Computed values

* tetragonal Rh2AuZn9 in P4/mmm: DFT (r2SCAN) unscreened free-carrier plasma energy ħω_p 5.86 eV, lowest principal unscreened plasma frequency 4.38 eV, first (lowest) plasmon energy 14.30 eV, plasmonic FOM (−Re ε/Im ε) at 633 nm 0.73, solar absorptivity of the opaque material 29 %, T_lum (film thickness 10 nm) 31 %
* trigonal Mg3Y3Au2Al in P31m: revTPSS density of states within about 0.4 eV of the Fermi energy 0.620 states/eV per atom
* monoclinic K3MoO3(PO4) in C2/m: DFT (r2SCAN) elastic tensor component C46 6.8 GPa
* monoclinic Tl2Pb3US6 in C2/m: r2SCAN+rVV10 E_above_hull 23 meV/atom, cohesive energy per atom 4.10 eV per atom, volumetric mass density 7.46 g/cc, formation energy with SOC -0.806 eV per atom
* tetragonal Be2Am2GeO7 in P-421m: hybrid DFT (HSE06) theoretical direct gap Eg^dir 3.15 eV
* tetragonal BaRhGe3 in I4mm: DFT (r2SCAN) average frequency weighted by the Ba partial VDOS 105 1/cm, average frequency weighted by the Rh partial VDOS 150 1/cm, average frequency weighted by the Ge partial VDOS 138 1/cm
* triclinic C5H8LiNO4 in P1, conduction-band electrons: HSE06 + spin-orbit coupling (remark: The electrons are so heavy that they may hop rather than move in bands, which the calculation assumes) 600 K Seebeck coefficient when doped to 1e+18 carriers per cubic centimeter -750 μV K⁻¹, 600 K Seebeck coefficient when doped to 1e+19 carriers per cubic centimeter -552 μV K⁻¹, 600 K Seebeck coefficient when doped to 1e+20 carriers per cubic centimeter -353 μV K⁻¹, 600 K Seebeck coefficient when doped to 1e+21 carriers per cubic centimeter -156 μV K⁻¹
* monoclinic NiGeP in P21/c: DFT (r2SCAN) DOS(EF) 0.13 per eV per atom
* tetragonal Fe11Co5 in P4/mmm: DFT (r2SCAN) spontaneous magnetization 2.47 T, spin polarisation P(EF) -33 %
* monoclinic Cd2Zn2TeSe3 in C2: r2SCAN+rVV10 average Bader charge of Cd 0.75 e, average Bader charge of Zn 0.78 e, average Bader charge of Te -0.60 e, average Bader charge of Se -0.82 e
* tetragonal SrRuIrSi2 in I-4m2: DFT (r2SCAN) N(EF) including spin-orbit coupling 0.41 per eV per atom
* orthorhombic CsKLiBr3 in Cmcm: r2SCAN+rVV10 electron effective mass along a 0.38 mₑ, electron m* (∥ c) 0.40 mₑ, electron effective mass along b 0.40 mₑ
* (11-20) rhombohedral LiSnS2 surface in R-3m, d_slab = 9.4 Å: r2SCAN+SOC density of states within about 0.2 eV of the Fermi energy 0.169 states/eV per atom
* tetragonal Ni17Ge4Se4 in P4mm: hybrid DFT (HSE06) theoretical band-gap energy 0.00 eV
* tetragonal CaIr2GaAs in P4/nmm: DFT (r2SCAN) Ca 3d PDOS at EF (states/eV/Ca atom) 0.23, Ir 5d PDOS at EF (states/eV/Ir atom) 0.35, Ga 4s PDOS at EF (states/eV/Ga atom) 0.041, Ga 4p PDOS at EF (states/eV/Ga atom) 0.38, As 4s PDOS at EF (states/eV/As atom) 0.026, As 4p PDOS at EF (states/eV/As atom) 0.21
* rhombohedral Ba3Lu4O9 in R32: r2SCAN+rVV10 bulk modulus B 121 GPa
* rhombohedral Ta5W2 in R-3m: DFT (r2SCAN) imaginary relative permittivity (2nk) at 633 nm 16
* Ca2NCl in R-3m: DFT (r2SCAN) maximum phonon frequency 520 1/cm, highest LO phonon frequency at Γ 519 1/cm, average phonon frequency 239 1/cm, Debye temperature from the mean phonon frequency 459 K, largest phonon DOS gap 0 1/cm, ZPE 44.5 meV/atom
* Si/Ge0.59375Si0.40625 heterojunction, coherently strained to (001)-oriented Si: HSE06 + spin-orbit coupling conduction band offset ΔEc (positive if lower in the first layer) 0.210 eV, valence band offset ΔEv (positive if lower in the second layer) -0.620 eV, theoretical band gap of the first layer 1.123 eV, theoretical band gap of the second layer 0.713 eV
* GaAl4N2As3 in R3m, +0.75% biaxial strain in the (0001) plane: hybrid DFT (HSE06) density of states within about 0.2 eV of the Fermi energy 0.026 states/eV per atom, E_strain 1.190 meV/atom, half-trace of the in-plane stress tensor (compression negative) 1.441 GPa
* tetragonal Ba2BiVN4 in P4mm: WC density of states within about 0.2 eV of the Fermi energy 0.160 states/eV per atom
* tetragonal Nb4Rh4Ga2BiSb in I-4: hybrid DFT (HSE06) formation enthalpy -0.65 eV per atom
* 1T-platinum(IV) sulfide in P-3m1: r2SCAN+rVV10 bulk modulus B 50 GPa
* wurtzite-stannite Cu2MgSiSe4, Al substitutional on Mg (Al_Mg): DD-RSH-CAM full width at half maximum of the emission band at 300 K for hole capture at charge 0 0.32 eV